Calculated properties

With r2SCAN+rVV10, we obtain for Pbcn MgTe2O5(110) on Cmcm InVO4(010) a work of separation of 1.39 J/m², a shortest distance across of 2.08 Å and an interface dipole of -2.72 eV.
With r2SCAN+rVV10, we obtain for HgCdTe2 (001) [zincblende (100)] on top of Ba2PbO4 (001) a work of separation of 0.42 J/m², a shortest distance across of 2.17 Å and an interface dipole of 1.38 eV.
Calculations on Co2MnGe (110) on top of GaP (110) with r2SCAN+rVV10 (remark: this method failed a lab check: work of separation) yield a work of separation of 2.38 J/m².
With r2SCAN+rVV10, we obtain for InTe (100) on top of V8N (100) a work of separation of 2.68 J/m², a shortest distance across of 2.65 Å and a contact potential of -0.47 eV.